We ran r²SCAN on L-Mg2NF and found that its unit-cell volume (Z = 4) is 175.0 Å³.

We ran PBEsol on InAlP2 in F-43m and found that its unit-cell volume is 1460 Å³, its number of atoms in the cell is 64 and its volume per atom is 22.81 Å³.

We ran r²SCAN on Ca2TiO3 in P63/mmc and found that its unit-cell volume (12 atoms) is 144.4 Å³.

When InAlAsP in Pmm2 is calculated with PBE, the unit-cell volume (4 atoms) is 99.33 Å³.